Crystal	Symmetry	Case	Functional	Remark	Result
CdPSbSn	#9	-	r2SCAN + spin-orbit coupling	The undoped crystal's own electrons and holes change the coefficient by 10 μV/K or more up to 10¹⁸ per cm³ at 600 K and up to 10¹⁹ at 900 K, and the second set's often at heavier doping and lower temperature too. Those values, of which some even have their sign reversed, hang on the gap, and on giving electrons and holes the same relaxation time. r2SCAN usually makes a gap too narrow. HSE06 gives these bands a gap of 0.56 eV	undoped Seebeck coefficient (300 K) -299 μV/K; undoped Seebeck coefficient (600 K) -168 μV/K; undoped Seebeck coefficient (900 K) -121 μV/K
CdCu<sub>2</sub>Se<sub>3</sub>SiTe	#8	bands: hse06, direction: fastest, kelvin: 300, field: 100, length: 50, height: 0.09	ensemble Monte Carlo (on r2SCAN's valleys corrected by HSE06, with an input set by hand)	with an input chosen by hand	electron mobility along the field by Monte Carlo 1300 cm²/(V s)
CuNbO3	P21/c	-	r2SCAN	-	electrons per atom (filled shells, Cu 3d) 9.7; band centre from the valence band top (filled shells, Cu 3d) -0.87 eV; electrons per atom (filled shells, Nb 4d) 2.6; band centre from the valence band top (filled shells, Nb 4d) -5.67 eV; electrons per atom (filled shells, O 2p) 4.9; band centre from the valence band top (filled shells, O 2p) -4.87 eV
Ag<sub>2</sub>GeS<sub>3</sub>SeSr	#1	valence-band holes	HSE06 + spin-orbit coupling	-	Seebeck coefficient at 600 K (doping 1e+18 per cm³) 478 μV/K; Seebeck coefficient at 600 K (doping 1e+19 per cm³) 283 μV/K; Seebeck coefficient at 600 K (doping 1e+20 per cm³) 115 μV/K
YCu4Si2	I4/mmm	-	LDA	-	density of states within about 0.2 eV of the Fermi level 0.299 states/eV per atom
Ag<sub>4</sub>S<sub>5</sub>Sb	#87	-	r2SCAN	-	interband ε2 (3 eV) 5.7; interband ε2 (5 eV) 9.2
Au2InGa	C2/m	-	r2SCAN	-	quadrupole coupling size (Ga) 9.62 MHz; highest NQR line (Ga) 4.86 MHz
FeMo2Se4	P-1	-	r2SCAN	-	electron effective mass 0.58 m_e
antiperovskite OSnSr<sub>3</sub>	#221	+1.6% uniaxial strain along [001]	MACE-MPA-0+D3(BJ) (machine-learned potential)	-	lowest optical phonon at the zone centre (negative if imaginary) 76.49 cm⁻¹
CsF<sub>6</sub>HgK	#156	-	r2SCAN shifted to the HSE06 gap	-	refractive index at 589 nm (across c) 1.98; refractive index at 589 nm (along c) 1.82
CdMg<sub>3</sub>S<sub>2</sub>Te<sub>3</sub>Zn	#8	-2.4% biaxial strain in the (001) plane	PBEsol+D3	-	energy relative to the unstrained cell 5.417 meV/atom; mean in-plane stress, positive in tension -1.330 GPa
monoclinic hafnium oxide	-	-	an optimally tuned hybrid (PBE-based, with a spin-orbit correction)	-	calculated excess of the least direct gap over the band gap, by the optimally tuned hybrid 0.08 eV